At the SevenNet-0 (machine-learned potential) level, a (110)-oriented tetragonal Hf-Zr-Ag compound HfZr2Ag surface in P4/mmm, no. 123 (d_slab = 11.1 Å) shows a surface energy of 1.38 J/m².